crystal  symmetry  system  method  remark  result
Ti2Rh  I4/mmm  -3% uniaxial strain along [001]  AM05  -  lowest optical-branch frequency at the BZ center (negative for an imaginary mode) 181.9 cm-1
quartz-type GeO2  -  V_Ge–V_O center  PBE0  the host may rearrange around v_Ge–v_O(-4); v_Ge–v_O(-4) may not be converged; v_Ge–v_O can rearrange into a lower defect; v_Ge(-4) may not be converged; v_Ge can rearrange into a lower defect  binding energy of the complex ((V_Ge–V_O)^{-4} formed from V_Ge^{-4} + V_O^{0}, positive if bound) 1.48 eV
Ca3Cu2Zn2As4  P-3m1, No. 164  conduction electrons  r²SCAN + spin-orbit coupling  The undoped crystal's own electrons and holes change the coefficient by 10 μV/K or more up to 10¹⁸ per cm³ at 300 K, up to 10¹⁹ at 600 K and up to 10²⁰ at 900 K, and the second set's often at heavier doping and lower temperature too. Those values, of which some even have their sign reversed, hang on the gap, and on giving electrons and holes the same relaxation time. r2SCAN usually makes a gap too narrow. HSE06 gives these bands a gap of 0.61 eV  maximum power factor divided by relaxation time at 300 K with a Seebeck coefficient magnitude of at least 100 μV/K 11 ×10¹⁰ W/(m K² s)
C14H13N3O8  P-1, No. 2  -  r²SCAN+rVV10 shifted to the HSE06 gap  -  calculated energy difference ΔE (absorption onset minus band gap) 0.02 eV; direct optical absorption onset E_onset at 10 μm⁻¹ 3.17 eV; 589 nm absorption coefficient due to k-conserving transitions 0.00 per μm; ideal PCE at 0.5 μm absorber thickness (direct transitions only) 13.2 %